First-principles data

| Formula | Space group | Case | Functional | Remark | Result |
|---|---|---|---|---|---|
| Ba2InGaO5 | Imma | O-site vacancy (V(O)), 8g site at (0.25, 0.01, 0.25) | r²SCAN with HSE06 band edges | further charges may be stable | no. of unpaired e⁻ (charge +2) 0.00; no. of unpaired e⁻ (charge +1) 1; no. of unpaired e⁻ (charge 0) 0.00 |
| CuPtSb | F-43m | - | HSE06 | - | minimum optical phonon frequency ω_min at the Γ point (imaginary modes negative) 133.1 1/cm |